Computed values

When AgMgCr2O8 in C2/m, #12 is calculated with r2SCAN, the largest spin moment within a sphere is 0.43 μB.

When Sc2HfTiAs4 in P2/m is calculated with r2SCAN, the largest spin moment within a sphere is 0.64 μB.

When ZnMnPa2O8 in C2, #5 is calculated with r2SCAN, the largest spin moment within a sphere is 2.51 μB.

We ran r2SCAN+rVV10 on C2H8Co3O10S2 in P21/c and found that its largest spin moment within a sphere is 2.53 μB, its mean spin splitting in the top 1 eV of filled states is 0.005 eV, its mean spin splitting in the bottom 1 eV of empty states is 0.004 eV and its best other order less best altermagnet is 0.0 meV per magnetic atom.